Cu3Au-type Pt₃Zr (1 1 1), sites: 2 by the study of adsorption in the RPA (on RPBE's orbitals and structures) → ΔE_RPA(top − best non-top site) for CO -0.04 eV